First-principles data

Ni3Ga (I4/mmm)
functional: PBEsol
conventional cell volume: 87.89 Å³
number of atoms in the cell: 8

ordered Cd0.5Hg0.5Se (R3m)
functional: Stillinger-Weber (force field)
conventional cell volume (hexagonal axes): 334.9 Å³
number of atoms in the cell: 12